rhombohedral Ag2PtF6 (R-3), sheared by +0.75% between the [1-100] and [0001] axes; r2SCAN meta-GGA; lowest q = 0 optical phonon frequency ν_opt (minus sign if imaginary): 46.16 1/cm; ε_∞ (isotropic average): 3.050; directionally averaged long-wavelength refractive index: 1.746
cubic K3OI (Pm-3m), V_{O}; r2SCAN+rVV10 with HSE06 band edges (remark: further charges may be stable); zero-phonon line energy E_ZPL for capture of an electron by the defect with charge +2: 1.78 eV; reorganisation energy λ for electron capture by a centre of charge +2: 0.49 eV; mean phonon energy of the q → q − 1 electron-capture transition with q = +2: 31 meV; HR factor S, lower limit (e⁻ capture, charge state +2): 15.5; classical barrier height E_b for radiationless electron capture at defect charge +2: 0.86 eV; PL peak position for radiative electron capture by the +2 charge state: 1.29 eV
monoclinic FeZn5 (Cm); r2SCAN meta-GGA; plasma frequency: 6.06 eV; √⟨v_F²⟩: 7.03 ×10⁵ m/s; ρλ: 12.7 ×10⁻¹⁶ Ω m²; ω_p,min: 5.79 eV; highest plasma frequency ω_p in any direction: 6.31 eV; ρλ product along the best axis: 10.9 ×10⁻¹⁶ Ω m²
orthorhombic Zn2GaO2N (Cmc2_1); r2SCAN + SOC; spin splitting of the valence band: 1 meV; spin-splitting coefficient α_VB: 0.09 eV Å; spin splitting Δ_CB: 0.00 meV